DFT results

## CaBa₂SeO₆ (110) [Fm3̄m, #225], terminated by 2 O, with Ba₂CaSeO₂ beneath
r2SCAN meta-GGA results
surface energy σ: 1.20 J/m²

## GePoS [P2₁/m, #11]
rev-vdW-DF2 results
mean nearest-neighbour (NN) distance of sulfur for a coordination number of 2: 2.476 angstrom

## SrMgAu2Al2 [P-3m1]
r2SCAN meta-GGA results
strontium 4d density of states at the Fermi energy per eV per strontium atom: 0.37
gold 5d density of states at the Fermi energy per eV per gold atom: 0.059
aluminum 3p density of states at the Fermi energy per eV per aluminum atom: 0.46

## MnNb₂Ti₃ [P2₁/m, #11]
r2SCAN meta-GGA results
Ti 3d orbital occupancy per atom: 2.9
mean energy of the filled titanium 3d states measured from the Fermi level: -1.38 eV
Nb 4d orbital occupancy per atom: 4.5
mean energy of the filled niobium 4d states measured from the Fermi level: -1.66 eV
Mn 3d orbital occupancy per atom: 5.7
mean energy of the filled manganese 3d states measured from the Fermi level: -2.58 eV